Simulation summary

Ga2MoTi3 [P-3m1, no. 164], (01-12) slab by r2SCAN meta-GGA => work function 4.52 eV
Ru3CoAl4 [I4/mmm], (100) surface, 10.4 Å film by HSE06 hybrid DFT => work function 4.83 eV
Ga2N5Sc3, (001)-cut slab, around 8 Å thick, {110} surface in the parent cubic setting, substitutional Sb on the outermost N sites by DFT (PBEsol) => work function 4.67 eV
Y5Pt3 [P63/mcm], (0001) surface, ending in 2 Y over Y3Pt3 by r2SCAN meta-GGA => work function 2.57 eV
Co2NbSn [Fm-3m, no. 225], (111) slab, top layer Nb, then Co by r2SCAN meta-GGA => work function 3.63 eV
CdCu2In2Se5 [Cm, no. 8], (001) slab, top layer a half layer of Cu, then Se by r²SCAN+rVV10 => work function 4.97 eV
NaCu4As2 [R-3m], (0001) surface by r²SCAN+rVV10 => work function 2.09 eV
C2NbTi [P4/mmm, no. 123], (110) slab, top layer C2NbTi, then C2NbTi by r2SCAN meta-GGA => work function 3.83 eV
Cr2MnSe6 [C2/m, no. 12], (40-1) slab, top layer Se, then Se, Mn, Se and Cr by r²SCAN+rVV10 => work function 5.89 eV
Ge3NbTa4 [I4/mcm, no. 140], (310) slab by r2SCAN meta-GGA => work function 4.16 eV
GePt2Si2 [P21/m, no. 11], (100) slab, film 11.9 angstroms in thickness by DFT (PBEsol) => work function 4.67 eV
BaSr2Zn4 [Immm, no. 71], (100) slab, film 11.0 angstroms in thickness by r²SCAN+SOC => work function 2.89 eV
SeTe3W2, Te-site Cl (site 1 of 3) in a sheet, 1-in-18 replacement by HSE06 hybrid DFT (remark: doubtful) => work function 3.69 eV
ZrTi2Ga4 [I4/mmm], (112) surface by r2SCAN meta-GGA => work function 4.09 eV
Au4Cu2Zn3, (001) film, about 12 Å thick (on the ordered crystal's own axes), with Pd for the outermost Au by HISS => work function 4.55 eV
NiTa [P4/nmm, no. 129], (001) slab, without spin polarization by r2SCAN meta-GGA => work function 4.94 eV